First-principles data

compound & space group & functional & cell volume (hexagonal axes) [Å³] & number of formula units Z \\
\hline
rhombohedral Cd5SSeTe3 & R3m, no. 160 & DFT (r2SCAN) & 955.6 & 3 \\